When ZnCu3Zr8 (space group No. 123) is calculated with r2SCAN, the unit cell volume is 235.0 Å³, the number of formula units Z is 1 and the volume per atom is 19.58 Å³. When NbSnF6 (space group No. 64) is calculated with HSE06+D3, the unit cell volume is 862.1 Å³, the number of atoms in the cell is 64 and the volume per atom is 13.47 Å³. When In2Ga5As7 (space group R3m) is calculated with r2SCAN, the unit cell volume (hexagonal axes, Z = 3) is 1023 Å³ and the volume per atom is 24.36 Å³. We ran r2SCAN on LaAuPb (space group P63/mmc) and found that its unit cell volume is 166.7 Å³ and its number of formula units Z is 2. When Fe2CuIO6 (space group No. 146) is calculated with HISS, the unit cell volume (hexagonal axes) is 347.9 Å³ and the number of atoms in the cell is 30. We ran r²SCAN+U on MnAgF6 (space group No. 13) and found that its unit cell volume is 209.6 Å³ and its number of atoms in the cell is 16. We ran CHGNet 0.3.0 (machine-learned potential) on Zn3CdO4 (space group No. 6) and found that its unit cell volume (8 atoms) is 107.8 Å³. We ran HSE06+D3 on O3-CoO2 and found that its unit cell volume (hexagonal axes, Z = 3) is 89.37 Å³. We ran HSE06 on B4CO4 (space group No. 82) and found that its unit cell volume is 118.9 Å³, its number of formula units Z is 2 and its volume per atom is 6.607 Å³. We ran PBE on Ti2SrPbO6 (space group No. 99) and found that its unit cell volume (Z = 1) is 126.3 Å³. When Pd12Mn3Mo (space group No. 123) is calculated with r2SCAN, the unit cell volume (Z = 1) is 237.8 Å³ and the volume per atom is 14.86 Å³. We ran CHGNet 0.3.0 (machine-learned potential) on AlVLi2O4 (space group No. 59) and found that its unit cell volume (Z = 2) is 163.5 Å³.